Calculated properties

- Ru3Sc2W (space group Cmmm): r2SCAN electric field gradient V_zz at Sc -0.59 ×10²¹ V/m², EFG asymmetry (Sc) 0.03, Sc quadrupolar coupling magnitude 3.13 MHz, highest-frequency Sc NQR line 0.672 MHz, electric field gradient V_zz at W 5.02 ×10²¹ V/m², EFG asymmetry (W) 0.62
- Ti2CoPtNi2Zn2 (space group C222): PET-OMat-S (machine-learned potential) K_0 172 GPa
- orthorhombic YF3 (space group Pnma), Ca on Y's site: DD-RSH-CAM (remark: further charges may be stable) no-phonon line energy for electron trapping by the defect in charge state 0 10.18 eV, relaxation energy for electron capture in charge state 0 2.11 eV, average phonon energy for electron capture in charge state 0 40 meV, lower bound on the electron–phonon coupling strength (Huang–Rhys S) for electron capture at defect charge 0 52.2, classical barrier for electron capture by multiphonon emission at a center of charge 0 7.73 eV, emission maximum assuming radiative electron capture by a center of charge 0 8.07 eV
- RbCaPS4 (space group P21/m): HSE06 computed VBM–CBM gap 3.8 eV